## CdSiSb2 (I-42d)
r²SCAN+rVV10 results
energy above hull: 79 meV/atom
cohesive energy: 2.90 eV/atom
density: 5.33 g/cm³
formation energy with spin-orbit coupling: 0.039 eV/atom

## amorphous La0.9Ti0.1O1.55 on GaP
r²SCAN with hybrid band edges results
remark: a learned potential made the glass; this method failed its lab check
electron barrier: 1.304 eV
hole barrier: 1.574 eV

## CoPt4Ni3Si4 (Pm)
r2SCAN results
volume: 13 Å³/atom

## C20H16Br2 (P-1, No. 2), at 1.5 GPa
r²SCAN+D4 results
mean electron effective mass: 1.35 m_e

## Ga3Mo4Y2C3 (C2/c, No. 15)
r2SCAN results
resistivity times mean free path along worst axis: 35.2 ×10⁻¹⁶ Ω m²

## ordered Na2.5Li0.5CoCO7P (P1, No. 1)
r²SCAN+U shifted to the HSE06 gap results
onset of direct absorption at 1 per μm: 5.63 eV
calculated onset above band gap: 0.89 eV
onset of direct absorption at 10 per μm: 6.50 eV
direct absorption at 589 nm: 0.00 per μm
efficiency of an ideal solar cell 0.5 μm thick by direct absorption: 0.0 %

## Al5Cu2La (Immm, No. 71)
r2SCAN results
elastic constant (C44): 58.7 GPa
elastic constant (C55): 65.0 GPa
elastic constant (C66): 81.1 GPa

## Pt6YSb (P4/mmm, No. 123)
HSE06 results
density of states within about 0.2 eV of the Fermi level: 0.223 states/eV per atom

## ordered Sr0.5Ca0.5Y (P4mm, No. 99)
r2SCAN results
formation energy: 0.1 eV/atom

## MgRb2GeTe4 (I-42m, No. 121)
r²SCAN+rVV10 results
electrons per atom (filled shells, Rb 4p): 6.0
band centre from the valence band top (filled shells, Rb 4p): -10.87 eV
electrons per atom (filled shells, Ge 4s): 1.4
band centre from the valence band top (filled shells, Ge 4s): -8.66 eV
electrons per atom (filled shells, Ge 4p): 2.5
electrons per atom (filled shells, Te 5s): 1.8

## InPd5Si (P4/mmm, No. 123)
r2SCAN results
colour CIELAB (L*): 84
colour CIELAB (a*): -1
colour CIELAB (b*): 4
colour CIELAB (C*): 4

## CuNdS2 (P2_1/c, No. 14), point defect Mg_Cu
HSE06 results
remark: 4f levels left out
transition level above valence band (+1/0): 2.05 eV
transition level below conduction band (+1/0): 0.02 eV